We ran r2SCAN shifted to the HSE06 gap on SrAgF5 in C2/c and found that its calculated onset above band gap is 0.00 eV, its onset of direct absorption at 10 per μm is 2.06 eV and its efficiency of an ideal solar cell 0.5 μm thick by direct absorption is 22.0 %.

When AgZn2WO6 in C2/m is calculated with r2SCAN shifted to the HSE06 gap, the calculated onset above band gap is 0.14 eV, the onset of direct absorption at 10 per μm is 2.01 eV, the direct absorption at 589 nm is 30 per μm and the efficiency of an ideal solar cell 0.5 μm thick by direct absorption is 11.2 %.

We ran r2SCAN shifted to the HSE06 gap on Ag2GaAlO4 in I-4 and found that its calculated onset above band gap is 0.31 eV, its onset of direct absorption at 10 per μm is 4.76 eV, its direct absorption at 589 nm is 0.00 per μm and its efficiency of an ideal solar cell 0.5 μm thick by direct absorption is 13.1 %.

We ran r2SCAN+rVV10 shifted to the HSE06 gap on Eu8(CN)(CN2)3I9 in P3m1 and found that its calculated onset above band gap is 0.03 eV, its onset of direct absorption at 10 per μm is 2.88 eV, its direct absorption at 589 nm is 0.00 per μm and its efficiency of an ideal solar cell 0.5 μm thick by direct absorption is 9.7 %.

We ran r2SCAN shifted to the HSE06 gap on Ac2PH2I in P-3m1 and found that its calculated onset above band gap is 0.28 eV, its onset of direct absorption at 10 per μm is 2.74 eV, its direct absorption at 589 nm is 0.00 per μm and its efficiency of an ideal solar cell 0.5 μm thick by direct absorption is 11.0 %.

We ran r2SCAN+rVV10 shifted to the HSE06 gap on CsYCdTe3 in Cmcm and found that its calculated onset above band gap is 0.15 eV, its onset of direct absorption at 10 per μm is 2.97 eV, its direct absorption at 589 nm is 0.00 per μm and its efficiency of an ideal solar cell 0.5 μm thick by direct absorption is 13.1 %.

When K2CaPaS4 in P2/m is calculated with r2SCAN+rVV10 shifted to the HSE06 gap, the calculated onset above band gap is 0.28 eV, the onset of direct absorption at 10 per μm is 4.82 eV, the direct absorption at 589 nm is 0.36 per μm and the efficiency of an ideal solar cell 0.5 μm thick by direct absorption is 13.0 %.

When Li2CeAcTe4 in P2/m is calculated with r2SCAN+rVV10 shifted to the HSE06 gap, the calculated onset above band gap is 0.83 eV, the onset of direct absorption at 10 per μm is 3.15 eV, the direct absorption at 589 nm is 0.20 per μm and the efficiency of an ideal solar cell 0.5 μm thick by direct absorption is 10.9 %.

When Zn2MnSe3 in Cc is calculated with r2SCAN shifted to the HSE06 gap, the calculated onset above band gap is 0.04 eV, the onset of direct absorption at 10 per μm is 3.52 eV, the direct absorption at 589 nm is 0.00 per μm and the efficiency of an ideal solar cell 0.5 μm thick by direct absorption is 8.2 %.

When Cs2FeAlSe4 in C2 is calculated with r2SCAN+rVV10 shifted to the HSE06 gap, the calculated onset above band gap is 0.10 eV, the onset of direct absorption at 10 per μm is 2.69 eV, the direct absorption at 589 nm is 0.00 per μm and the efficiency of an ideal solar cell 0.5 μm thick by direct absorption is 11.4 %.

When KNaAuBi in P21/m is calculated with r2SCAN shifted to the HSE06 gap with spin–orbit coupling, the calculated onset above band gap is 0.23 eV, the onset of direct absorption at 10 per μm is 1.13 eV, the direct absorption at 589 nm is 47 per μm and the efficiency of an ideal solar cell 0.5 μm thick by direct absorption is 19.4 %.

When Ba2AgInTe5 in Cmc21 is calculated with r2SCAN+rVV10 shifted to the HSE06 gap, the calculated onset above band gap is 0.32 eV, the onset of direct absorption at 10 per μm is 1.77 eV, the direct absorption at 589 nm is 17 per μm and the efficiency of an ideal solar cell 0.5 μm thick by direct absorption is 23.5 %.

We ran r2SCAN shifted to the HSE06 gap on InRuSbO6 in P42nm and found that its calculated onset above band gap is 0.19 eV, its onset of direct absorption at 10 per μm is 3.31 eV, its direct absorption at 589 nm is 0.00 per μm and its efficiency of an ideal solar cell 0.5 μm thick by direct absorption is 9.7 %.

We ran r2SCAN+U shifted to the HSE06 gap on V6O7F5 in P1 and found that its calculated onset above band gap is 0.23 eV, its onset of direct absorption at 10 per μm is 2.00 eV, its direct absorption at 589 nm is 25 per μm and its efficiency of an ideal solar cell 0.5 μm thick by direct absorption is 20.6 %.

When Pb3Ho2Sn3S12 in Pmc21 is calculated with r2SCAN shifted to the HSE06 gap (remark: 4f levels left out), the calculated onset above band gap is 0.52 eV, the onset of direct absorption at 10 per μm is 2.73 eV, the direct absorption at 589 nm is 2.7 per μm and the efficiency of an ideal solar cell 0.5 μm thick by direct absorption is 19.3 %.

We ran r2SCAN+U shifted to the HSE06 gap on Ce2OCl3 in C2/m and found that its calculated onset above band gap is 0.13 eV, its onset of direct absorption at 10 per μm is 1.81 eV, its direct absorption at 589 nm is 26 per μm and its efficiency of an ideal solar cell 0.5 μm thick by direct absorption is 22.4 %.